DFT results

r2SCAN+rVV10 gives monoclinic BaIn₄I₆ in Cm an enthalpy of formation of -0.9 eV/atom.